DFT results

1. Pt2Si on CdZnTe2(001): r2SCAN with HSE06 band edges (remark: this method failed a lab check: a barrier's change between two contacts on one III–V crystal; this method failed a lab check: a barrier's change between two nitrides or other such compounds on Si or Ge) E_c − E_F at the interface 0.81 eV, E_F − E_v at the interface 0.67 eV
2. rhombohedral Al2In2P3As (space group R3m, rhombohedral), -1.5% biaxial strain in the (0001) plane: r2SCAN softest optical mode frequency at q = 0 (negative if unstable) 40.98 cm^-1
3. Na4Sc3AlO8 (space group R-3m): r2SCAN with spin–orbit coupling r2SCAN band gap with spin-orbit coupling 4.44 eV
4. amorphous Al60Hf40 oxide: r2SCAN with HSE06's shift (remark: a learned potential made the glass) theoretical E_Tauc 5.82 eV, real part of the refractive index at 633 nm 1.875
5. orthorhombic MgScB4 (space group Immm, orthorhombic): r2SCAN real relative permittivity (n² − k²) at 633 nm 1.5, imaginary part of the dielectric function at 633 nm 15
6. Ba3NiSb2O9 (space group P63mc): r2SCAN+U average Ba Bader charge 1.61 e, average Ni Bader charge 1.32 e, average Sb Bader charge 3.02 e, average O Bader charge -1.35 e
7. cubic Al10V (space group Fd-3m, cubic), (110) surface plane, terminated by 2 Al over 2 Al (out of 5 Al) and VAl5: r2SCAN WF 4.54 eV
8. Sc2NbC2 (space group R-3m): r2SCAN (remark: metallic, and in good metals electrons carry most of the heat) K/G 2.78, speed of sound (longitudinal) 6.39 km s⁻¹, S-wave velocity V_S 3.15 km s⁻¹, mean acoustic wave velocity 3.54 km s⁻¹, θ_Debye 430 K, amorphous limit of the lattice thermal conductivity 1.2 W/m-K
9. monoclinic HgY2O4 (space group C2/m, monoclinic): r2SCANh theoretical energy gap 3.58 eV
10. Ca2(O2)F5 (space group Cmmm): r2SCAN with spin–orbit coupling spin magnetisation 0.08 T
11. L10 MnPd (space group P4/mmm), +0.5% biaxial strain in the (001) plane: HSE06 theoretical energy gap 0.00 eV
12. TiV7O12 (space group P1): r2SCAN+U electric field gradient V_zz at Ti -1.37 ×10²¹ V/m², Ti quadrupolar asymmetry parameter η_Q 0.73, Ti quadrupolar coupling constant C_Q (absolute value) 8.17 MHz, Ti NQR frequency ν_NQR (highest line) 1.65 MHz
13. α-cristobalite-type SiO2 (101)–CuPd (110) interface: r2SCAN+rVV10 separation between the metal and substrate slabs 2.42 Å
14. cubic WSnO4 (space group P213, cubic): r2SCAN shifted to the HSE06 gap refractive index in the long-wavelength limit 2.06, high-frequency dielectric constant 4.23, index of refraction n for 589 nm light 2.12, Abbe number 24, direct absorption edge (α = 1 μm⁻¹) 4.74 eV, theoretical offset of the absorption onset above the band gap 0.02 eV
15. Fm-3m ZrC(100) on I41/amd YSi2(103): r2SCAN+rVV10 work of interfacial separation 1.91 J/m2, closest atomic contact across the interface 1.85 Å, work function of the film minus that of the substrate -0.185 eV
16. rhombohedral Sc8Ge3SiTe4 (space group R-3m, rhombohedral): r2SCAN ΔE_f -1.16 eV/atom